| Crystal | Symmetry | Theory | Remark | Result |
|---|---|---|---|---|
| GaCr4S8 | F-43m, cubic | r2SCAN | - | unit cell volume (52 atoms) 964.1 Å³; volume per atom 18.54 Å³ |
| VNbO5 | P4/nmm, tetragonal | BEEF-vdW | - | unit cell volume 211.6 Å³; number of formula units Z 2 |
| MgGa2Te4 | Pc, monoclinic | r2SCAN+rVV10 | - | unit cell volume (Z = 2) 446.6 Å³ |
| Be7B2C3 | P63mc, hexagonal | r2SCANh | - | unit cell volume 163.9 Å³; number of formula units Z 2 |
| MnNiGe | P4/nmm | r2SCAN | - | unit cell volume (Z = 2) 80.76 Å³ |
| V6Fe7 | R-3m, rhombohedral | PBEsol | doubtful | unit cell volume (hexagonal axes, 39 atoms) 446.8 Å³ |
| CdGa4P4Te | R3m, rhombohedral | SOGGA | - | unit cell volume (hexagonal axes) 662.0 Å³; number of formula units Z 3 |
| FeNiSe | P-3m1, trigonal | rev-vdW-DF2 | - | unit cell volume 93.12 Å³; number of atoms in the cell 6 |